Computed values

Formula; Space group; Theory; Remark; Result
trigonal tin nitride; #159; PBEsol; -; "conventional cell volume (Z = 4) 472.9 Å³; volume per atom 16.89 Å³"
KAg2PSe4; I-42m; CAM-B3LYP+SOC; -; "conventional cell volume 438.7 Å³; number of formula units Z 2"
tetragonal hafnium diantimonide; #140; vdW-DF-C09; -; "conventional cell volume 284.1 Å³; number of atoms in the cell 12"
marcasite iron ditelluride; -; LDA; -; "conventional cell volume 121.2 Å³; number of formula units Z 2"
tetragonal SnZrSr2O6; #123; optB88-vdW+U; -; "conventional cell volume 140.8 Å³; number of formula units Z 1; volume per atom 14.08 Å³"
rhombohedral TaTiSi2; #166; MACE-MPA-0 (machine-learned potential); -; "conventional cell volume (hexagonal axes, Z = 3) 195.8 Å³; volume per atom 16.32 Å³"
orthorhombic GaCo14Fe; #65; r2SCAN; -; conventional cell volume (32 atoms) 357.1 Å³
hexagonal Re3WC2; #187; r2SCAN; -; conventional cell volume (6 atoms) 70.26 Å³
KC8Br; Pmmm; r²SCAN+rVV10; -; "conventional cell volume 144.2 Å³; number of atoms in the cell 10"
Ti3C2 MXene; #194; r2SCAN; -; "conventional cell volume 123.0 Å³; number of atoms in the cell 10"
rhombohedral SnSi7; #160; MS0; -; "conventional cell volume (hexagonal axes) 522.2 Å³; number of atoms in the cell 24; volume per atom 21.76 Å³"
orthorhombic NiAuNa4O5; #63; PBE+U; -; conventional cell volume (44 atoms) 593.1 Å³
orthorhombic ZnRb2Ge; #63; r2SCAN; -; "conventional cell volume 555.0 Å³; number of formula units Z 4"
orthorhombic Zn2Sr3Ba3; #71; HSE06; -; "conventional cell volume 746.5 Å³; number of formula units Z 2"
tetragonal Ge5Te2; #115; r²SCAN+D4; -; "conventional cell volume (7 atoms) 191.5 Å³; volume per atom 27.35 Å³"
tetragonal SnHfO4; #115; PET-OMat-S (machine-learned potential); -; conventional cell volume (Z = 1) 69.94 Å³
tetragonal potassium manganese fluoride; #123; optB88-vdW; -; "conventional cell volume (5 atoms) 73.79 Å³; volume per atom 14.76 Å³"
Mo2S3Se; P21/m; PET-MAD-S 1.6+D3(BJ) (machine-learned potential); -; "conventional cell volume 222.6 Å³; number of atoms in the cell 12; volume per atom 18.55 Å³"
monoclinic KH2F6B; #15; r²SCAN+rVV10; -; "conventional cell volume 501.2 Å³; number of atoms in the cell 40"
trigonal NbTaC; #157; optB86b-vdW; -; conventional cell volume (Z = 3) 125.6 Å³
monoclinic In4BrCl3; #8; SevenNet-l3i5 (machine-learned potential); -; "conventional cell volume 517.3 Å³; number of atoms in the cell 16; volume per atom 32.33 Å³"
cubic RhMnSb; #216; HSE03; -; "conventional cell volume 230.6 Å³; number of formula units Z 4; volume per atom 19.22 Å³"
rhombohedral rhenium trioxide; #166; LDA; doubtful; "conventional cell volume (hexagonal axes) 158.2 Å³; number of formula units Z 3"
Co2Sc3F15; Pm; r²SCAN+U; -; "conventional cell volume 317.2 Å³; number of atoms in the cell 20; volume per atom 15.86 Å³"
triclinic Sn2Ge2RuP4; #1; PET-MAD-S 1.6 (machine-learned potential); -; conventional cell volume (Z = 1) 181.3 Å³
hexagonal germanium dioxide; -; SevenNet-0 (machine-learned potential); -; "conventional cell volume 128.9 Å³; number of formula units Z 3; volume per atom 14.32 Å³"
zircon thorium germanate; -; r2SCAN; -; "conventional cell volume 346.6 Å³; number of formula units Z 4"
cubic Ga4PAs3; #215; PET-OMat-S (machine-learned potential); -; "conventional cell volume 184.4 Å³; number of formula units Z 1; volume per atom 23.06 Å³"
rock salt zirconium nitride; #225; PBEsol; -; conventional cell volume (8 atoms) 94.28 Å³
V5Al; Cmmm; PBEsol; -; "conventional cell volume (12 atoms) 159.5 Å³; volume per atom 13.29 Å³"
rhombohedral Ba4TeSe3; #166; r²SCAN+D4; -; "conventional cell volume (hexagonal axes) 913.7 Å³; number of formula units Z 3; volume per atom 38.07 Å³"
hexagonal Ge3Si3N8; #174; PBEsol; -; "conventional cell volume 159.1 Å³; number of atoms in the cell 14"